Calculated properties

With r²SCAN with HSE06's shift, we obtain for amorphous Ge48Se38Te14 (remark: a learned potential made the glass; this method failed a lab check: Tauc gap, between like materials) a calculated Tauc optical gap of 0.847 eV.
Calculations on amorphous 69.4HfO2-17.6La2O3-12.9SiO2 (mol%) with r²SCAN with HSE06's shift (remark: a learned potential made the glass) yield a calculated Tauc optical gap of 5.654 eV and an index of refraction (n) for 633 nm light of 1.985.
Calculations on a-Hf0.68Al0.32O0.978N0.575 with r²SCAN with HSE06's shift (remark: a learned potential made the glass) yield a calculated Tauc optical gap of 3.746 eV and an index of refraction (n) for 633 nm light of 2.231.
With r²SCAN with HSE06's shift, we obtain for amorphous 40SiO2-31HfO2-29ZrO2 (mol%) (remark: a learned potential made the glass) a calculated Tauc optical gap of 5.652 eV and an index of refraction (n) for 633 nm light of 1.861.
With r²SCAN with HSE06's shift, we obtain for amorphous Sb6Se94 (remark: a learned potential made the glass; this method failed a lab check: Tauc gap, between like materials) a calculated Tauc optical gap of 1.352 eV.
Calculations on a-Sb34Te66 with r²SCAN with HSE06's shift (remark: a learned potential made the glass; this method failed a lab check: Tauc gap, between like materials) yield a calculated Tauc optical gap of 0.700 eV.
Calculations on amorphous 57Bi2O3-25Nb2O5-13Ga2O3-5Al2O3 (mol%) with r²SCAN with HSE06's shift (remark: a learned potential made the glass) yield a calculated Tauc optical gap of 3.59 eV and an index of refraction (n) for 633 nm light of 2.199.
Calculations on amorphous 59.2HfO2-18.3Y2O3-22.5ZrO2 (mol%) with r²SCAN with HSE06's shift (remark: a learned potential made the glass) yield a calculated Tauc optical gap of 5.388 eV and an index of refraction (n) for 633 nm light of 2.079.
With r²SCAN with HSE06's shift, we obtain for amorphous Ta69Ti31 oxide (remark: a learned potential made the glass) a calculated Tauc optical gap of 4.256 eV and an index of refraction (n) for 633 nm light of 2.220.
With r²SCAN with HSE06's shift, we obtain for a-Sb33Ge17Te50 (remark: a learned potential made the glass; this method failed a lab check: Tauc gap, between like materials) a calculated Tauc optical gap of 0.475 eV.
Calculations on a-Hf0.73Si0.21Zr0.06O1.357N0.429 with r²SCAN with HSE06's shift (remark: a learned potential made the glass) yield a calculated Tauc optical gap of 4.027 eV and an index of refraction (n) for 633 nm light of 2.168.
Calculations on a-Al0.73Y0.21Si0.06O0.914N0.411 with r²SCAN with HSE06's shift (remark: a learned potential made the glass) yield a calculated Tauc optical gap of 4.616 eV and an index of refraction (n) for 633 nm light of 1.891.
Calculations on amorphous 63Al2O3-37Ta2O5 (mol%) with r²SCAN with HSE06's shift (remark: a learned potential made the glass) yield a calculated Tauc optical gap of 5.069 eV and an index of refraction (n) for 633 nm light of 1.843.
With r²SCAN with HSE06's shift, we obtain for amorphous 60.5HfO2-16.3Nb2O5-23.3BaO (mol%) (remark: a learned potential made the glass) a calculated Tauc optical gap of 4.77 eV and an index of refraction (n) for 633 nm light of 2.018.
Calculations on amorphous Ge63Ta32Ti5 oxide with r²SCAN with HSE06's shift (remark: a learned potential made the glass) yield a calculated Tauc optical gap of 5.014 eV and an index of refraction (n) for 633 nm light of 1.825.
With r²SCAN with HSE06's shift, we obtain for amorphous 69.9HfO2-22.7Al2O3-7.4ZrO2 (mol%) (remark: a learned potential made the glass) a calculated Tauc optical gap of 5.545 eV and an index of refraction (n) for 633 nm light of 1.980.
With r²SCAN with HSE06's shift, we obtain for a-Si0.9B0.1O0.264N1.124 (remark: a learned potential made the glass) a calculated Tauc optical gap of 4.441 eV and an index of refraction (n) for 633 nm light of 1.953.
Calculations on amorphous 59TiO2-41HfO2 (mol%) with r²SCAN with HSE06's shift (remark: a learned potential made the glass) yield a calculated Tauc optical gap of 4.115 eV and an index of refraction (n) for 633 nm light of 2.267.
With r²SCAN with HSE06's shift, we obtain for amorphous 53ZrO2·47HfO2 (remark: a learned potential made the glass) a calculated Tauc optical gap of 5.199 eV and an index of refraction (n) for 633 nm light of 2.141.
Calculations on a-Si0.73Ba0.27O1.459N0.18 with r²SCAN with HSE06's shift (remark: a learned potential made the glass) yield a calculated Tauc optical gap of 5.647 eV and an index of refraction (n) for 633 nm light of 1.647.
Calculations on a-Ge10P5Se78Te7 with r²SCAN with HSE06's shift (remark: a learned potential made the glass; this method failed a lab check: Tauc gap, between like materials) yield a calculated Tauc optical gap of 1.437 eV.
With r²SCAN with HSE06's shift, we obtain for amorphous 67.1ZnO-17.6In2O3-15.3WO3 (mol%) (remark: a learned potential made the glass) a calculated Tauc optical gap of 2.87 eV and an index of refraction (n) for 633 nm light of 2.077.
With r²SCAN with HSE06's shift, we obtain for amorphous Zr78Ti22 oxide (remark: a learned potential made the glass) a calculated Tauc optical gap of 4.375 eV and an index of refraction (n) for 633 nm light of 2.265.
With r²SCAN with HSE06's shift, we obtain for a-Ge32Sb11Te57 (remark: a learned potential made the glass; this method failed a lab check: Tauc gap, between like materials) a calculated Tauc optical gap of 0.381 eV.